Calculated properties

Task: estimate the Meep, on r²SCAN with the gap of VASP's r²SCAN result for trigonal Ba<sub>3</sub>MgRe<sub>2</sub>O<sub>9</sub> (space group P-3m1, No. 164) (gap: own, wavelength: 193, period: 100, width: 30, height: 150).
Answer: wire-grid polarizer extinction ratio at 193 nm 7.9 dB and pass-axis transmittance of the wire grid at 193 nm 60 %